According to HSE06 hybrid DFT, AgMn2InTe4 (I-42m) (+1.5% biaxial strain in the (001) plane) has a lowest zone-centre optic mode frequency (negative when imaginary) of 40.15 cm^-1.

According to GGA-PBEsol, pyrite-type PtN2 has a lowest zone-centre optic mode frequency (negative when imaginary) of 179.3 cm^-1, an average lattice thermal conductivity at 300 K of 260.6 W m-1 K-1 and a mean κ_lat of the monoisotopic crystal at T = 300 K of 285.2 W m-1 K-1.